Mg2MnSe3 (Imm2) by r2SCAN+rVV10 → hull distance 32 meV atom⁻¹, E_coh 3.79 eV atom⁻¹, ρ 3.68 g/cm³
trigonal CsMgAsCl6 (P312) by r2SCAN+rVV10 → hull distance 75 meV atom⁻¹, E_coh 3.14 eV atom⁻¹, ρ 2.63 g/cm³
monoclinic C9H15ClN2O3 (P21) by r2SCAN+rVV10 → hull distance 122 meV atom⁻¹, E_coh 4.54 eV atom⁻¹, ρ 1.40 g/cm³
cubic Rb4Cd3SnCl12 (Im-3m) by r2SCAN+rVV10 → hull distance 35 meV atom⁻¹, E_coh 3.09 eV atom⁻¹, ρ 3.50 g/cm³, SOC-corrected formation energy -1.757 eV atom⁻¹
monoclinic RbCuCoCl4 (P21/m) by r2SCAN+U+rVV10 → hull distance 62 meV atom⁻¹, ρ 3.36 g/cm³
KYO2 (R-3m) by r²SCAN → hull distance 0.0 meV atom⁻¹, E_coh 5.68 eV atom⁻¹, ρ 4.15 g/cm³
monoclinic K2NaSbF6 (P21/c) by r²SCAN → hull distance 77 meV atom⁻¹, E_coh 3.84 eV atom⁻¹, ρ 3.38 g/cm³, SOC-corrected formation energy -2.770 eV atom⁻¹
C19H9F6O3P (R-3c) by r2SCAN+rVV10 → hull distance 194 meV atom⁻¹, E_coh 5.50 eV atom⁻¹, ρ 1.85 g/cm³
rhombohedral Ra2GdBiO6 (R-3) by r²SCAN → hull distance 0.0 meV atom⁻¹, E_coh 5.21 eV atom⁻¹, ρ 9.09 g/cm³, SOC-corrected formation energy -2.529 eV atom⁻¹
trigonal C6H18Cl2N18O4Zn (P3) by r2SCAN+rVV10 → hull distance 434 meV atom⁻¹, E_coh 3.96 eV atom⁻¹, ρ 2.01 g/cm³
Cs3OsO5 (Cmcm) by r²SCAN → hull distance 0.0 meV atom⁻¹, E_coh 4.29 eV atom⁻¹, ρ 5.73 g/cm³, SOC-corrected formation energy -1.589 eV atom⁻¹
LiHgSCl (R3m) by r2SCAN+rVV10 → hull distance 110 meV atom⁻¹, E_coh 2.76 eV atom⁻¹, ρ 4.80 g/cm³, SOC-corrected formation energy -1.080 eV atom⁻¹
triclinic AgInCr2O8·2H2O (P-1) by r²SCAN → hull distance 0.0 meV atom⁻¹, E_coh 4.21 eV atom⁻¹, ρ 4.03 g/cm³
triclinic NaPdH2F8 (P-1) by r2SCAN+rVV10 → hull distance 22 meV atom⁻¹, E_coh 3.14 eV atom⁻¹, ρ 3.34 g/cm³
UTeO6 (P21/c) by r²SCAN → hull distance 0.0 meV atom⁻¹, E_coh 5.19 eV atom⁻¹, ρ 6.52 g/cm³, SOC-corrected formation energy -2.120 eV atom⁻¹
orthorhombic RbPbInTe3 (Cmcm) by r2SCAN+rVV10 → hull distance 36 meV atom⁻¹, E_coh 3.07 eV atom⁻¹, ρ 5.83 g/cm³, SOC-corrected formation energy -0.688 eV atom⁻¹
TlCdFeCl5 (C2/c) by r2SCAN+U+rVV10 → hull distance 59 meV atom⁻¹, ρ 4.22 g/cm³, SOC-corrected formation energy -1.193 eV atom⁻¹
trigonal Bi3Mn4O12(NO3) (P312) by r2SCAN+U+rVV10 → hull distance 0.0 meV atom⁻¹, ρ 6.58 g/cm³, SOC-corrected formation energy -1.472 eV atom⁻¹
monoclinic SrCa2CdBr8 (P2/m) by r2SCAN+rVV10 → hull distance 38 meV atom⁻¹, E_coh 3.61 eV atom⁻¹, ρ 3.93 g/cm³
rhombohedral PbHgF6 (R-3) by r²SCAN → hull distance 0.0 meV atom⁻¹, E_coh 2.97 eV atom⁻¹, ρ 6.77 g/cm³, SOC-corrected formation energy -1.857 eV atom⁻¹
wadeite-type K2SnSi3O9 by r²SCAN → hull distance 0.0 meV atom⁻¹, E_coh 5.65 eV atom⁻¹, ρ 3.43 g/cm³, SOC-corrected formation energy -2.681 eV atom⁻¹
rhombohedral Sr2GeI6 (R-3m) by r2SCAN+rVV10 → hull distance 37 meV atom⁻¹, E_coh 3.21 eV atom⁻¹, ρ 4.46 g/cm³, SOC-corrected formation energy -1.345 eV atom⁻¹
CaCrO3 (P-1) by r2SCAN+U → hull distance 97 meV atom⁻¹, ρ 4.00 g/cm³
orthorhombic GaPO4 (C2221) by r²SCAN → hull distance 8 meV atom⁻¹, E_coh 5.24 eV atom⁻¹, ρ 3.27 g/cm³ [measured: density 3.26 g/cm³ (orthorhombic (pseudotetragonal), metastable modification, X-ray density)]